DFT results

## Hf3Co2Ru [P4/mmm]
r2SCAN meta-GGA results
incompressibility: 169 GPa

## monoclinic Y₈Zn₂In [No. 12]
r2SCAN meta-GGA results
electric field gradient Vzz at Zn: 0.47 ×10²¹ V/m²
asymmetry parameter of the electric field gradient at Zn: 0.98
magnitude of e²qQ/h at the Zn site: 1.38 MHz
frequency of the uppermost Zn NQR line: 0.366 MHz
electric field gradient Vzz at In: -5.73 ×10²¹ V/m²
asymmetry parameter of the electric field gradient at In: 0.23

## orthorhombic K₂CuP [No. 63]
Boltzmann equation in r2SCAN results
fraction of the phonon thermal conductivity carried by interband tunneling at 300 K (r2SCAN BTE): 10.07 %
lattice thermal conductivity anisotropy ratio κ_max/κ_min at 300 K (BTE, r2SCAN): 1.31
r2SCAN BTE phonon thermal conductivity κph in the direction of poorest heat conduction at 300 K: 1.53 W/m·K
r2SCAN Boltzmann-equation mean phonon linewidth relative to frequency at 300 K: 3.12 %
Tr(κL)/3 (r2SCAN, T = 300 K): 1.76 W/m·K

## tetragonal LiAgIn₂Se₄ [No. 82]
HSE06 hybrid DFT results
calculated minimum direct band gap: 1.804 eV
Voigt–Reuss–Hill shear modulus: 15.22 GPa
Young's modulus (Voigt–Reuss–Hill average): 40.44 GPa
elastic modulus C11: 50.72 GPa
elastic modulus C12: 31.74 GPa
elastic modulus C13: 34.16 GPa

## orthorhombic Ti₄AuAg [No. 65]
HSE06 hybrid DFT results
atomic volume: 17.0 Å3/atom

## tetragonal HfSb₂ [No. 129], +4.5% shear strain between [110] and [001]
r2SCAN meta-GGA results
mean nearest-neighbour (NN) spacing: 2.963 Å
shortest Hf–neighbor distance in the first coordination shell: 3.000 Å
distance from Hf to its farthest first-shell neighbor: 3.120 Å

## Tl2(HF2)2F [P-1]
r2SCAN shifted to the HSE06 gap results
RI at 589 nm (vibration direction 38° from a): 1.65
refractive index at 37° from [001] at a wavelength of 589 nm: 1.68
refractive index at 53° from [001] at a wavelength of 589 nm: 1.96

## monoclinic Cr₂SbS₂ [No. 11]
r2SCAN meta-GGA results
DOS(EF) (with SOC): 0.29 per eV per atom

## Ca2ZrS4 [Pbam]
r2SCAN meta-GGA results
stiffness matrix element C11: 105 GPa
stiffness matrix element C12: 49.6 GPa
stiffness matrix element C13: 35.6 GPa
stiffness matrix element C22: 78.2 GPa
stiffness matrix element C23: 45.3 GPa
stiffness matrix element C33: 125 GPa

## GeMoO2 [R-3m]
r2SCAN meta-GGA results
density: 7.09 g/cc
energy relative to competing phases: 304 meV/atom
E_coh: 5.08 eV atom⁻¹
density of states at the Fermi level: 0.31 per eV per atom

## C10H16N2S2 [C2/c]
r2SCAN+rVV10 results
me*: 4.00 m_0

## tetragonal CrNi₆Ir [No. 139]
r2SCAN meta-GGA results
m(Cr): -2.49 Bohr magnetons
m(Ir): 0.35 Bohr magnetons